{"compound": "gamma-Na2BeF4", "method": "BSE on r²SCAN", "Be K-edge linear dichroism [Mb]": 4.93, "E_CBM − E_peak for the first Be K-edge XANES peak (BSE) [eV]": -0.5}